{"formula": "La-Pd-Al compound La₄PdAl", "sg": "P2₁/m", "xc": "r2SCAN", "dNN(La–Pd) [Å]": 2.77, "dNN(La–Al) [Å]": 3.24}
{"formula": "La₆PdCl₁₁ (lanthanum palladium chloride)", "sg": "C2/m", "xc": "r2SCAN+rVV10 shifted to the HSE06 gap", "static refractive index n(0)": 3.07, "high-frequency dielectric constant ε∞": 9.45, "n(589 nm)": 1.67, "Δn (long-wavelength limit)": 0.881, "birefringence Δn at 589 nm": 0.553, "photon energy at which the direct absorption coefficient reaches 1 μm⁻¹ [eV]": 0.53}
{"formula": "Y₂Rh₅AlB₂ (yttrium rhodium aluminum boride)", "sg": "P4/mbm", "xc": "r2SCAN", "bare Drude plasma energy [eV]": 3.03, "smallest principal Drude plasma energy ħω_p [eV]": 2.46, "lowest bulk plasmon energy [eV]": 13.30, "total solar absorptance of an opaque surface [%]": 48, "T_vis of a 10 nm film [%]": 26, "spectral width of the indefinite-permittivity range [eV]": 0.00}
{"formula": "Y-Ir-Zn compound Y₈IrZn₂", "sg": "C2/m", "xc": "r2SCAN", "dNN(Y–Zn) [Å]": 2.82, "dNN(Y–Ir) [Å]": 2.88}
{"formula": "C₃₀H₃₄O₈", "sg": "C2", "xc": "r2SCAN+rVV10", "per-atom electron population of the occupied C(2p) states": 2.8, "centroid of the occupied C 2p PDOS (E_VBM = 0) [eV]": -4.68, "per-atom electron population of the occupied H(1s) states": 0.7, "centroid of the occupied H 1s PDOS (E_VBM = 0) [eV]": -5.04, "per-atom electron population of the occupied O(2p) states": 4.5, "centroid of the occupied O 2p PDOS (E_VBM = 0) [eV]": -3.63}
{"formula": "BiTa3(PO4)6", "sg": "R3", "xc": "r2SCAN", "powder SHG coefficient [pm/V]": 0.74, "maximum second-order NLO coefficient d for co-polarized fundamental and SH waves [pm/V]": 1.02, "Miller δ [pm/V]": 0.074}
{"formula": "TlYS₂ (thallium yttrium sulfide)", "sg": "R-3m", "xc": "r2SCAN+rVV10 shifted to the HSE06 gap", "static refractive index n(0)": 2.57, "high-frequency dielectric constant ε∞": 6.60, "n(589 nm)": 2.74, "Δn (long-wavelength limit)": 0.087, "birefringence Δn at 589 nm": 0.110, "photon energy at which the direct absorption coefficient reaches 1 μm⁻¹ [eV]": 3.28}
{"formula": "Pd₄InSe₈ (palladium indium selenide)", "sg": "F-43m", "xc": "r2SCAN", "C_abs/V of a small sphere in water (400–700 nm) [μm²/μm³]": 17, "C_abs/V of a small sphere in water (700–1350 nm) [μm²/μm³]": 8.8}
{"formula": "Sc2Fe6Ge3", "sg": "P-62m", "xc": "r2SCAN + spin-orbit coupling", "μ_orb of Sc (spins ∥ a) [μB]": 0.001}
{"formula": "AuAsS", "sg": "Pca2₁", "case": "S-site Cl (ClS)", "xc": "r2SCAN+rVV10 with HSE06 band edges", "ZPL for capture of a valence-band hole (initial charge state 0) [eV]": 0.52, "dFC (hole capture, initial charge state 0) [eV]": 0.40, "mean energy of the phonons coupled to hole capture by a centre of charge 0 [meV]": 11, "HR factor S, lower limit (h⁺ capture, charge state 0)": 35.0, "classical barrier height Eb for nonradiative h⁺ capture at q = 0 [eV]": 0.01}
{"formula": "Ba₂GeTe₂F₂", "sg": "P-4m2", "xc": "r2SCAN + spin-orbit coupling", "spin-orbit-induced spin splitting in the valence band [meV]": 290, "spin-orbit-induced spin splitting in the conduction band [meV]": 0.00, "coefficient α of the linear-in-k spin splitting in the conduction band [eV Å]": 0.08}
{"formula": "C₇H₅ClO₂Os", "sg": "P2₁/c", "xc": "r2SCAN+rVV10", "E_above_hull [meV per atom]": 252, "atomisation energy per atom [eV per atom]": 5.33, "crystal density [g/cc]": 2.94, "formation enthalpy with spin-orbit coupling [eV per atom]": -0.252}
{"formula": "rutile GeO₂", "case": "interstitial Ge (Geᵢ), at the defect's most favorable μ limit", "xc": "r2SCAN with HSE06 band edges", "remark": "further charges may be stable", "defect formation energy at the valence band maximum (q = 0) [eV]": 7.79}
{"formula": "La6PtO12", "sg": "R-3", "xc": "r2SCAN", "mean Bader effective charge QB of La [e]": 2.13, "mean Bader effective charge QB of Pt [e]": 1.96, "mean Bader effective charge QB of O [e]": -1.23}
{"formula": "InGe3N5", "sg": "Pm", "xc": "r2SCAN", "crystal density [g/cc]": 5.65, "E_hull (compound itself excluded from the hull) [meV per atom]": 48, "atomisation energy per atom [eV per atom]": 4.32}
{"formula": "Sr₂YAgF₈ (strontium yttrium silver fluoride)", "sg": "I4/mmm", "xc": "PBEsol", "softest optical mode frequency at q = 0 (negative if unstable) [cm^-1]": 57.24, "orientationally averaged electronic relative permittivity εr,∞": 2.516, "direction-averaged n(0)": 1.586, "optical birefringence (extraordinary minus ordinary)": -0.012}